{"formula": "Cu2WS7", "sg": "P21", "xc": "r²SCAN+rVV10", "magnetic moment [μB/formula unit]": 0.00}
{"formula": "Ba4Fe2O16Si3Zn3", "sg": "No. 1", "xc": "r2SCAN meta-GGA", "magnetic moment per formula unit [μB]": 0.00}